Crystal, Space group, System, Method, Remark, Result
Si2Te, Cmcm, -, optB88-vdW, -, DOS within ~0.2 eV of EF 0.150 states/eV per atom
Ag5Y, P4/mmm, -, PBEsol, -, V/N 19 Å³ per atom
cubic indium nitride, -, substitutional S on the N site (S_{N}), r²SCAN with HSE06 band edges, "further charges may be stable; Its formation energy is below zero at every Fermi level, so either the crystal takes up this defect in bulk, or a competing phase that would limit it isn't listed", ε(0/+1) − Ev 0.46 eV; Ec − ε(0/+1) 0.01 eV
Fe6Co, R-3, -, r2SCAN, -, net spin moment 2.5 μ_B/atom
InGeTe3, R-3, "wavelength: 980, thickness: 1500, diameter: 20, bias: 2, gap: HSE06, bands: hse06", "HSE06, with r²SCAN's spin-orbit correction", -, calculated absorber energy bandgap (Eg) in the photodiode 0.99 eV
CaBiO(CO3)F, Pcca, -, r2SCAN, -, percent change in lattice parameter a per 1% change in volume 0.30; percent change in lattice parameter b per 1% change in volume 0.39; percentage lattice strain Δc/c at 1% volume dilatation 0.31
C6H14Mo2N2O8S4Zn, P21, -, r²SCAN+rVV10, -, energy above the convex hull 136 meV/atom; cohesive energy Ec 4.47 eV atom⁻¹; crystallographic density Dx 2.53 g/cc
W2Fe3Si, P63/mmc, "(10-10)-oriented surface, film 8.1 angstroms in thickness", HSE06, -, net spin moment 1.3 μ_B/atom
amorphous B42Zn40Si18 oxide, -, -, r²SCAN+rVV10, a learned potential made the glass; this method failed its lab check; its conductivities tend to be low, harmonic (Allen-Feldman) thermal conductivity at 600 K 0.764 W/m·K
Zr3Si, P42/n, (120)-oriented surface, r2SCAN, -, surface energy 1.9 J m-2
TiCoNiGa, F-43m, -, r2SCAN, -, absorptive part of the interband relative permittivity at 3 eV 22; absorptive part of the interband relative permittivity at 5 eV 10
orthorhombic CaCl2 (010) on hexagonal CaTa4O11 (10-12), -, -, r²SCAN+rVV10, -, work of separation 0.963 J m-2; shortest distance across the interface 2.26 Å; interface dipole potential step ΔV 0.545 eV
Y2Ga3Si2, C2/m, -, r2SCAN, -, optical absorption per unit volume of a small spherical particle in water between 400 and 700 nm 11 μm²/μm³; optical absorption per unit volume of a small spherical particle in water between 700 and 1350 nm 3.6 μm²/μm³
ZrNb2Mo, P4/mmm, "(110)-oriented surface, film 6.8 angstroms in thickness", HSE06, -, work function φ 4.5 eV
AcOsH5, Cmcm, -, r2SCAN, -, main component Vzz of the EFG tensor at Ac -11.4 ×10²¹ V/m²; asymmetry parameter of the electric field gradient at Ac 0.90
CrTiVTe4, Cm, -, r2SCAN, -, "Drude plasma frequency 0.74 eV; vF,rms 1.49 ×10⁵ m/s; ρλ 141 ×10⁻¹⁶ Ω m²; ħω_p,min 0.47 eV; plasma frequency along the direction where it is highest 0.87 eV; ρλ along the most favorable axis 103 ×10⁻¹⁶ Ω m²"